formula; space group; theory; result
WMoSe4; #187; r2SCAN+rVV10; "W 5d electron count per atom (filled states) 5.0; centre of gravity of the occupied W 5d states with respect to the top of the valence band -3.16 eV; Mo 4d electron count per atom (filled states) 5.2; centre of gravity of the occupied Mo 4d states with respect to the top of the valence band -3.06 eV; Se 4p electron count per atom (filled states) 4.2; centre of gravity of the occupied Se 4p states with respect to the top of the valence band -3.65 eV"
C14H14O2S; #7; r2SCAN+rVV10; "S 3p electron count per atom (filled states) 1.8; centre of gravity of the occupied S 3p states with respect to the top of the valence band -6.70 eV"
Rb3CaHg2Cl9; P-3m1; r2SCAN+rVV10; "Rb 4p electron count per atom (filled states) 6.0; centre of gravity of the occupied Rb 4p states with respect to the top of the valence band -9.30 eV; Hg 5d electron count per atom (filled states) 10; centre of gravity of the occupied Hg 5d states with respect to the top of the valence band -5.38 eV; Cl 3p electron count per atom (filled states) 5.7; centre of gravity of the occupied Cl 3p states with respect to the top of the valence band -1.59 eV"
(N2H6)(AsF3)F2; Ama2; r2SCAN+rVV10; "As 4s electron count per atom (filled states) 1.6; centre of gravity of the occupied As 4s states with respect to the top of the valence band -5.94 eV; As 4p electron count per atom (filled states) 1.3; centre of gravity of the occupied As 4p states with respect to the top of the valence band -3.69 eV; N 2p electron count per atom (filled states) 3.8; centre of gravity of the occupied N 2p states with respect to the top of the valence band -6.06 eV"
V2Co9Ga; #123; r2SCAN; "V 3d electron count per atom (filled states) 3.9; centroid of the occupied V 3d PDOS (EF = 0) -2.82 eV; Co 3d electron count per atom (filled states) 7.8; centroid of the occupied Co 3d PDOS (EF = 0) -2.52 eV; Ga 4s electron count per atom (filled states) 1.3; centroid of the occupied Ga 4s PDOS (EF = 0) -7.95 eV"
Hf4Ru5Al; #123; r2SCAN; "Hf 5d electron count per atom (filled states) 2.8; centroid of the occupied Hf 5d PDOS (EF = 0) -2.84 eV; Ru 4d electron count per atom (filled states) 7.4; centroid of the occupied Ru 4d PDOS (EF = 0) -2.51 eV; Al 3p electron count per atom (filled states) 2.1; centroid of the occupied Al 3p PDOS (EF = 0) -3.46 eV"
Al5S8; F-43m; r2SCAN; "Al 3p electron count per atom (filled states) 1.7; S 3p electron count per atom (filled states) 4.7; centroid of the occupied S 3p PDOS (EF = 0) -2.50 eV"
La(H2PO2)3·H2O; #2; r2SCAN+rVV10; "La 5d electron count per atom (filled states) 1.1; centre of gravity of the occupied La 5d states with respect to the top of the valence band -3.21 eV; La 4f electron count per atom (filled states) 0.2; centre of gravity of the occupied La 4f states with respect to the top of the valence band -2.12 eV; H 1s electron count per atom (filled states) 0.9; centre of gravity of the occupied H 1s states with respect to the top of the valence band -4.16 eV"
RbLuZnSe3; #63; r2SCAN+rVV10; "Rb 4p electron count per atom (filled states) 6.0; centre of gravity of the occupied Rb 4p states with respect to the top of the valence band -10.56 eV; Lu 5d electron count per atom (filled states) 2.0; Lu 4f electron count per atom (filled states) 14; centre of gravity of the occupied Lu 4f states with respect to the top of the valence band -4.29 eV; Zn 3d electron count per atom (filled states) 10"
LiTl2SnI5; #36; r2SCAN+rVV10; "Tl 6s electron count per atom (filled states) 2.0; centre of gravity of the occupied Tl 6s states with respect to the top of the valence band -4.29 eV; Tl 6p electron count per atom (filled states) 0.9; Sn 5s electron count per atom (filled states) 2.0; centre of gravity of the occupied Sn 5s states with respect to the top of the valence band -5.39 eV; Sn 5p electron count per atom (filled states) 1.7"
BaIrCuGa2; P4/mmm; r2SCAN; "Ga 4s electron count per atom (filled states) 1.4; centroid of the occupied Ga 4s PDOS (EF = 0) -6.61 eV; Ga 4p electron count per atom (filled states) 2.3; centroid of the occupied Ga 4p PDOS (EF = 0) -3.03 eV"
Ti6InSb2; #189; r2SCAN; "Sb 5s electron count per atom (filled states) 1.5; centroid of the occupied Sb 5s PDOS (EF = 0) -10.44 eV; Sb 5p electron count per atom (filled states) 3.8; centroid of the occupied Sb 5p PDOS (EF = 0) -3.80 eV"